Calculated properties

Compound; Symmetry; System; Functional; Cleavage energy [meV/Å²]; Tensile surface stress averaged over directions [N/m]
SiAs2Te4(0001) surface; No. 166; terminated by Te over As; r2SCAN+rVV10; 23.0; 0.4